Simulation summary

[DFT (r2SCAN)] intermetallic BaMg2AgAu (I4mm): perceptual lightness L* = 87, a* value = 1, yellowness (b*) = -1, chroma in the CIE L*a*b* colour space = 1
[DFT (r2SCAN)] intermetallic Mo2Ni (I4/mcm), biaxial ε_∥ = -1.6%, (001) plane: strain perpendicular to the (001) plane = 1.580 %
[rVV10] SiSSe (Ima2), at a pressure of 8 GPa: minimum optical phonon frequency ω_min at the Γ point (imaginary modes negative) = 113.4 cm-1
[DFT (r2SCAN)] Sc3TiN4 (Cmmm): atomic volume = 10.8 Å³ per atom
[DFT (r2SCAN)] Sr3OsN3 (strontium osmium nitride) (P63/m): main component V_zz of the EFG tensor at Sr = 6.99 ×10²¹ V/m², EFG asymmetry parameter η at the Sr site = 0.03, Sr quadrupolar coupling magnitude = 51.6 MHz, highest Sr NQR frequency = 8.59 MHz, main component V_zz of the EFG tensor at N = -0.87 ×10²¹ V/m²
[DFT (r2SCAN)] Ti4Nb4C5N3 (R-3m): E_hull (compound itself excluded from the hull) = 31 meV atom⁻¹, density of states at the Fermi level = 0.34 per eV per atom
[r²SCAN+rVV10] ZrTe2 (0001)/BeO (10-10) stack: minimum distance across the interface d_min = 3.13 Å, interface dipole = 0.09 eV
[r²SCAN+U] FeVF6 (iron vanadium fluoride) (R-3), calculated at 300 K: median phonon mean free path for heat conduction = 15 nm, κ-weighted median phonon speed = 3.2 km/s, median lifetime of heat-carrying phonons = 4.7 ps
[hybrid DFT (HSE06)] BeSiBN3 (C222): calculated electronic band gap = 4.71 eV
[DFT (r2SCAN)] Ca4Hg3Sb (calcium mercury antimonide) (I4/mmm): closest Ca–Hg contact distance = 3.17 Å, closest Ca–Sb contact distance = 3.33 Å
[SCAN] anti-CdCl2-type Cs2O: mass density = 4.65 g cm⁻³ [measured: density 4.65 g/cm³]
[HSE06 + SOC] GaAs0.4375Sb0.5625/InAs heterostructure grown on AlP0.3125Sb0.6875(001): conduction band lineup (second layer measured from the first layer) = -0.606 eV, valence band lineup (first layer measured from the second layer) = 0.322 eV, calculated bandgap of the first layer = 0.603 eV, calculated bandgap of the second layer = 0.318 eV
[vdW-DF3-opt2] Mn3Sm2Sb4S12 (C2/m): ΔE_f = -0.85 eV/atom
[DFT-PBEsol] Co2NiCuAl4 (Amm2), In substituting for Al (site 1 of 2), 1 in 16: substitution energy = 1.58 eV
[r²SCAN+rVV10] BaMo3Te3 (P63/m): atomic volume = 25.9 Å³ per atom
[mBJ] CdAg2SiS2Se2 (C2), biaxial ε_∥ = +0.8%, (001) plane: calculated E_g (direct) = 1.919 eV
[DFT (r2SCAN)] intermetallic Y5ScAg6 (Cmmm): mean Y Bader volume = 17.0 Å³, mean Sc Bader volume = 13.1 Å³, mean Ag Bader volume = 29.9 Å³
[DFT (r2SCAN)] EuSi (Cmcm): Eu 5d partial density of states at the Fermi level per eV per Eu atom = 0.44, Eu 4f partial density of states at the Fermi level per eV per Eu atom = 0.98, Si 3p partial density of states at the Fermi level per eV per Si atom = 0.17
[DFT (r2SCAN)] (110) intermetallic FeCoGa surface (I4mm), FeCoGa termination above FeCoGa: surface energy σ = 1.58 J/m2
[HSE06+D3] LaSeBr (P4/nmm): minimum optical phonon frequency ω_min at the Γ point (imaginary modes negative) = 61.73 cm-1
[r²SCAN+U] IrRuNiBa3O9 (P-3m1): number of electrons in occupied 5d states per Ir atom = 6.4, occupied Ir 5d band centre relative to E_F = -4.74 eV, number of electrons in occupied 2p states per O atom = 5.0, occupied O 2p band centre relative to E_F = -3.82 eV
[DFT (r2SCAN)] Li2C2 (Immm), at 300 K: ω at 90% κ_ph accumulation = 289 cm-1
[DFT (r2SCAN)] CuO (P42/mmc): average spin moment per Cu atom including induced moments = 0.82 μB
[HSEsol] Pb2FeTaO6 (lead iron tantalum oxide) (Pmm2) (remark: not the ground state): calculated electronic band gap = 2.02 eV
[r²SCAN+U] Cr3NbP6O24 (R3): mean Bader charge on chromium atoms = 2.25 e, mean Bader charge on niobium atoms = 3.04 e, mean Bader charge on phosphorus atoms = 3.91 e, mean Bader charge on oxygen atoms = -1.39 e
[DFT (r2SCAN)] Ca6GaSn2 (P-62m): free-carrier plasma frequency = 2.58 eV, rms Fermi velocity ⟨v_F²⟩^(1/2) = 5.26 ×10⁵ m/s, resistivity–mean free path product (ρλ) = 40.3 ×10⁻¹⁶ Ω m², ħω_p,min = 0.31 eV, maximum plasma frequency = 4.44 eV, figure of merit ρλ along the optimal transport axis = 13.6 ×10⁻¹⁶ Ω m²
[HSE06+D3] Pr2Te4O11 (C2/c) (remark: 4f levels left out): calculated electronic band gap = 4.66 eV
[DFT (r2SCAN)] Ti3InB (titanium indium boride) (Pm-3m): ΔE_f = -0.47 eV/atom
[DFT (r2SCAN)] intermetallic Sr2Pt3InAl4 (P-4m2): spectral reflectance R(λ) at 450 nm = 56 %, spectral reflectance R(λ) at 550 nm = 64 %, spectral reflectance R(λ) at 633 nm = 66 %, spectral reflectance R(λ) at 650 nm = 66 %
[hybrid DFT (HSE06)] amorphous Si0.3636N0.1818O0.4545, Ir replacing Si (Ir_{Si}) (remark: this method failed its lab check in oxides; a learned potential made the glass; HSE06 spreads holes too much in silica): CTL standard deviation across sites, (+1/0), relative to E_VBM = 0.44 eV, CTL standard deviation across sites, (0/-1), relative to E_VBM = 0.37 eV, CTL standard deviation across sites, (-1/-2), relative to E_VBM = 0.59 eV
[r²SCAN+U+rVV10] Rb2SrMnBr6 (rubidium strontium manganese bromide) (Fm-3m): ΔE_f = -1.87 eV/atom
[hybrid DFT (HSE06)] LiBiF4 (lithium bismuth fluoride) (I41/a): ε_inf = 2.68, RI = 1.64, refractive index anisotropy (Δn) = 0.077, reflectance R (hν < E_g) = 0.058, clamped-ion polarisability = 6.68 Å³ per formula unit